DFT (r2SCAN) gives rutile tin(IV) oxide a heat capacity per unit mass at 300 K of 0.370 J g⁻¹ K⁻¹.